{"formula": "(1 0 1) alpha-PbAlO4B surface", "case": "O-terminated, with B, Pb, 2 O, Pb and O beneath", "xc": "r²SCAN", "surface energy [J/m²]": 0.80}
{"formula": "(1 1 0) Fe2KGeN surface", "sg": "Cmcm", "xc": "r²SCAN", "surface energy [J/m²]": 0.83}
{"formula": "Ga3Re(NO2)4(NO3)16", "sg": "P1", "case": "(10-1) surface", "xc": "r2SCAN+rVV10", "remark": "perhaps lowered by a distortion", "surface energy [J/m²]": 0.18}
{"formula": "(0 0 1) CdBaPo2 surface", "sg": "Pnma", "xc": "r2SCAN+rVV10", "remark": "perhaps lowered by a distortion", "surface energy [J/m²]": 0.44}